First-principles data

According to DFT (PBEsol), ordered In0.5Al0.5P0.25Sb0.75 in R3m (remark: doubtful) has a phonon thermal conductivity along the c-axis at 300 K of 3.237 W/m·K.

According to DFT (PBEsol), In3BP4 in P-4m2 (remark: doubtful) has a phonon thermal conductivity along the c-axis at 300 K of 6.961 W/m·K.